Computed values

According to DFT-r2SCAN, Y3ZrTe4 (Pm-3m) has a theoretical density of 6.28 g/cm³, a cohesive energy (E_coh) of 4.69 eV atom⁻¹ and a density of states at the Fermi level of 0.39 per eV per atom.
As measured, OsSe2 (Pa-3) has a cohesive energy of 4.42 eV per atom (heats of formation). According to r2SCAN+rVV10, osmium diselenide (Pnnm) has a theoretical density of 10.49 g/cm³, a decomposition energy ΔEd (compound minus competing phases) of 16 meV/atom and a cohesive energy (E_coh) of 4.94 eV atom⁻¹.
At the r2SCAN+rVV10 level, Co5Se4I2 (P-4m2) shows a theoretical density of 5.65 g/cm³, a decomposition energy ΔEd (compound minus competing phases) of 93 meV/atom and a cohesive energy (E_coh) of 3.71 eV atom⁻¹.
According to DFT-r2SCAN, Na2Ag3Sb5Te10 (C2/m) has a theoretical density of 6.30 g/cm³, a decomposition energy ΔEd (compound minus competing phases) of 23 meV/atom and a cohesive energy (E_coh) of 2.57 eV atom⁻¹.
According to r2SCAN+U, CrAsO4 (Cmmm) has a theoretical density of 5.55 g/cm³ and a decomposition energy ΔEd (compound minus competing phases) of -43 meV/atom.
According to r2SCAN+rVV10, Rb2PtI4 (P4/mmm) has a theoretical density of 4.72 g/cm³, a decomposition energy ΔEd (compound minus competing phases) of 46 meV/atom and a cohesive energy (E_coh) of 2.97 eV atom⁻¹.
According to r2SCAN+rVV10, Rb2TeSeS (Cm) has a theoretical density of 4.19 g/cm³ and a cohesive energy (E_coh) of 2.95 eV atom⁻¹.
At the DFT-r2SCAN level, GdIr3B2 (P6/mmm) shows a theoretical density of 15.62 g/cm³, a decomposition energy ΔEd (compound minus competing phases) of 9 meV/atom, a cohesive energy (E_coh) of 7.03 eV atom⁻¹ and a density of states at the Fermi level of 0.14 per eV per atom.
According to r2SCAN+rVV10, RbLiCu2Br4 (I222) has a theoretical density of 3.99 g/cm³, a decomposition energy ΔEd (compound minus competing phases) of 39 meV/atom and a cohesive energy (E_coh) of 3.15 eV atom⁻¹.
At the DFT-r2SCAN level, FeCrS3 (Pnma) shows a theoretical density of 3.67 g/cm³, a decomposition energy ΔEd (compound minus competing phases) of 69 meV/atom and a cohesive energy (E_coh) of 4.14 eV atom⁻¹.
According to r2SCAN+rVV10, Cr(IO3)3 (P63) has a theoretical density of 5.21 g/cm³, a decomposition energy ΔEd (compound minus competing phases) of -24 meV/atom and a cohesive energy (E_coh) of 3.36 eV atom⁻¹.
According to r2SCAN+U, LiAlVO4 (Imma) has a theoretical density of 3.69 g/cm³ and a decomposition energy ΔEd (compound minus competing phases) of 56 meV/atom.
According to r2SCAN+U, Ba2NbVO6 (I4/mmm) has a theoretical density of 6.43 g/cm³.
At the r2SCAN+rVV10 level, BaFeGaSe4 (P1) shows a theoretical density of 4.89 g/cm³ and a cohesive energy (E_coh) of 4.12 eV atom⁻¹.
According to DFT-r2SCAN, MgNi4Si (Cmmm) has a theoretical density of 6.43 g/cm³, a cohesive energy (E_coh) of 4.49 eV atom⁻¹ and a density of states at the Fermi level of 0.52 per eV per atom.
According to DFT-r2SCAN, Cs2RbNa(O2)2 (C2) has a theoretical density of 4.01 g/cm³, a decomposition energy ΔEd (compound minus competing phases) of 61 meV/atom and a cohesive energy (E_coh) of 2.91 eV atom⁻¹.
According to r2SCAN+rVV10, In2MoS2 (P-3m1) has a theoretical density of 6.12 g/cm³, a decomposition energy ΔEd (compound minus competing phases) of 33 meV/atom, a cohesive energy (E_coh) of 4.05 eV atom⁻¹ and a density of states at the Fermi level of 0.24 per eV per atom.
At the DFT-r2SCAN level, AcGe (Cmcm) shows a theoretical density of 8.23 g/cm³, a decomposition energy ΔEd (compound minus competing phases) of 50 meV/atom, a cohesive energy (E_coh) of 4.49 eV atom⁻¹ and a density of states at the Fermi level of 0.62 per eV per atom.
According to r2SCAN+rVV10, KNiAs (P4/nmm) has a theoretical density of 3.54 g/cm³, a cohesive energy (E_coh) of 3.35 eV atom⁻¹ and a density of states at the Fermi level of 0.806 per eV per atom.
At the r2SCAN+rVV10 level, BaIn2Te4 (I-4) shows a theoretical density of 5.42 g/cm³, a decomposition energy ΔEd (compound minus competing phases) of 58 meV/atom and a cohesive energy (E_coh) of 3.41 eV atom⁻¹.
According to DFT-r2SCAN, Mg3Pd13Sb2 (I4/mmm) has a theoretical density of 9.52 g/cm³, a decomposition energy ΔEd (compound minus competing phases) of -3 meV/atom, a cohesive energy (E_coh) of 4.03 eV atom⁻¹ and a density of states at the Fermi level of 0.25 per eV per atom.
According to DFT-PBE, Li4S3O (P3m1) has a theoretical density of 1.993 g/cm³, an average nearest-neighbor distance ⟨dNN⟩ of 2.209 Å, a length of lattice vector a of 3.853 Å, a c-axis length of 9.070 Å, a mean nearest-neighbour distance of O of 1.751 Å and a mean nearest-neighbour distance of S of 2.026 Å.
At the DFT-PBEsol level, Li4Sn (R-3m) shows a theoretical density of 2.78 g/cm³ and a density of states at the Fermi level of 0.22 per eV per atom.
According to DFT-r2SCAN, Cs15Mn2O3 (P-6) has a theoretical density of 1.78 g/cm³, a decomposition energy ΔEd (compound minus competing phases) of 55 meV/atom, a cohesive energy (E_coh) of 1.79 eV atom⁻¹ and a density of states at the Fermi level of 0.74 per eV per atom.